DFT results

With r2SCAN + spin-orbit coupling, we obtain for positive charge carriers (holes) in Li2O [Fm-3m, No. 225] a Seebeck coefficient S at room temperature and doping concentration 1e+18 cm⁻³ of 739 uV/K, a Seebeck coefficient S at room temperature and doping concentration 1e+19 cm⁻³ of 541 uV/K, a Seebeck coefficient S at room temperature and doping concentration 1e+20 cm⁻³ of 344 uV/K and a Seebeck coefficient S at room temperature and doping concentration 1e+21 cm⁻³ of 162 uV/K.